DFT results

With r²SCAN+rVV10, we obtain for indium(I) tetraiodoindate(III) (Pnna, no. 52) a band gap pressure coefficient of -328 meV/GPa, a calculated hydrostatic deformation potential of the gap (dE_g/dlnV) of 4.53 eV, a calculated change in the smallest direct energy gap per unit volumetric strain of 4.62 eV and an incompressibility K of 13.8 GPa.
Calculations on C6H18ClN3O7S (P31c) with r²SCAN+rVV10 yield a band gap pressure coefficient of 97.1 meV/GPa, a calculated hydrostatic deformation potential of the gap (dE_g/dlnV) of -3.02 eV, a calculated change in the smallest direct energy gap per unit volumetric strain of -2.56 eV and an incompressibility K of 31.1 GPa.
With r2SCAN meta-GGA, we obtain for SrLaON (R3m) a band gap pressure coefficient of -30.8 meV/GPa, a calculated hydrostatic deformation potential of the gap (dE_g/dlnV) of 3.18 eV, a calculated change in the smallest direct energy gap per unit volumetric strain of 3.27 eV and an incompressibility K of 104 GPa.
Calculations on Zn2MgTeO6 (C2/c, no. 15) with r2SCAN meta-GGA yield a band gap pressure coefficient of 39.7 meV/GPa, a calculated hydrostatic deformation potential of the gap (dE_g/dlnV) of -3.17 eV, a calculated change in the smallest direct energy gap per unit volumetric strain of -3.14 eV and an incompressibility K of 79.9 GPa.
Calculations on V2S3 (P21/m) with r2SCAN meta-GGA yield a band gap pressure coefficient of -0.3 meV/GPa, a calculated hydrostatic deformation potential of the gap (dE_g/dlnV) of 0.03 eV, a calculated change in the smallest direct energy gap per unit volumetric strain of 0.03 eV, a normalized volume derivative of the magnetic moment, (V/M)(dM/dV) of 0.51 and an incompressibility K of 73.1 GPa.
With r2SCAN meta-GGA, we obtain for Hf3Ba8Sb4O24 (I4/mmm, no. 139) a band gap pressure coefficient of 69.4 meV/GPa, a calculated hydrostatic deformation potential of the gap (dE_g/dlnV) of -9.76 eV and an incompressibility K of 141 GPa.
Calculations on Fe2Ge3 (iron germanide) (Pcca, no. 54) with r2SCAN meta-GGA yield a band gap pressure coefficient of 27.5 meV/GPa, a calculated hydrostatic deformation potential of the gap (dE_g/dlnV) of -2.98 eV, a calculated change in the smallest direct energy gap per unit volumetric strain of -2.67 eV, a normalized volume derivative of the magnetic moment, (V/M)(dM/dV) of 2.85 and an incompressibility K of 108 GPa.
With r²SCAN+rVV10, we obtain for YMgInTe3 (yttrium magnesium indium telluride) (Cmcm, no. 63) a band gap pressure coefficient of -137 meV/GPa, a calculated hydrostatic deformation potential of the gap (dE_g/dlnV) of 3.56 eV, a calculated change in the smallest direct energy gap per unit volumetric strain of 2.81 eV and an incompressibility K of 26.0 GPa.
With r2SCAN meta-GGA, we obtain for Ba(ClO4)2·3H2O (P63/m, no. 176) a band gap pressure coefficient of 123 meV/GPa, a calculated hydrostatic deformation potential of the gap (dE_g/dlnV) of -3.38 eV, a calculated change in the smallest direct energy gap per unit volumetric strain of -3.16 eV and an incompressibility K of 27.6 GPa.
With r²SCAN+U, we obtain for Ba3Fe2TiO9 (barium iron titanium oxide) (P-3m1, no. 164) a band gap pressure coefficient of 26.4 meV/GPa, a calculated hydrostatic deformation potential of the gap (dE_g/dlnV) of -3.64 eV, a calculated change in the smallest direct energy gap per unit volumetric strain of -3.19 eV, a normalized volume derivative of the magnetic moment, (V/M)(dM/dV) of 0.29 and an incompressibility K of 138 GPa.
Calculations on NiSbP2O8 (P21/m, no. 11) with r²SCAN+U yield a band gap pressure coefficient of -5.4 meV/GPa, a calculated hydrostatic deformation potential of the gap (dE_g/dlnV) of 0.30 eV, a calculated change in the smallest direct energy gap per unit volumetric strain of -0.18 eV, a normalized volume derivative of the magnetic moment, (V/M)(dM/dV) of 0.03 and an incompressibility K of 56.0 GPa.
Calculations on Be2KB3O7 (C2/c, no. 15) with r2SCAN meta-GGA yield a band gap pressure coefficient of 116 meV/GPa, a calculated hydrostatic deformation potential of the gap (dE_g/dlnV) of -5.38 eV, a calculated change in the smallest direct energy gap per unit volumetric strain of -5.05 eV and an incompressibility K of 46.6 GPa.
With r²SCAN+rVV10, we obtain for SrAl2Cl8 (P2/c) a band gap pressure coefficient of -26.5 meV/GPa, a calculated hydrostatic deformation potential of the gap (dE_g/dlnV) of 0.35 eV, a calculated change in the smallest direct energy gap per unit volumetric strain of 0.35 eV and an incompressibility K of 13.2 GPa.
With r2SCAN meta-GGA, we obtain for SnAgTeO6 (C2/c, no. 15) a band gap pressure coefficient of -11.4 meV/GPa, a calculated hydrostatic deformation potential of the gap (dE_g/dlnV) of 0.94 eV, a calculated change in the smallest direct energy gap per unit volumetric strain of 0.61 eV, a normalized volume derivative of the magnetic moment, (V/M)(dM/dV) of -0.03 and an incompressibility K of 82.4 GPa.
Calculations on C6H5NO7PbS (P-1) with r²SCAN+rVV10 yield a band gap pressure coefficient of -67.7 meV/GPa, a calculated hydrostatic deformation potential of the gap (dE_g/dlnV) of 1.47 eV, a calculated change in the smallest direct energy gap per unit volumetric strain of 1.46 eV and an incompressibility K of 21.8 GPa.
With r²SCAN+rVV10, we obtain for C22H24CoN4O8 (P-1, no. 2) a band gap pressure coefficient of -10.3 meV/GPa, a calculated hydrostatic deformation potential of the gap (dE_g/dlnV) of 0.17 eV, a calculated change in the smallest direct energy gap per unit volumetric strain of 0.18 eV, a normalized volume derivative of the magnetic moment, (V/M)(dM/dV) of -0.03 and an incompressibility K of 16.6 GPa.